{"formula": "Al1 Ba5 Ga5", "sg": "P-6m2", "xc": "N12", "formation enthalpy [eV/atom]": -0.33}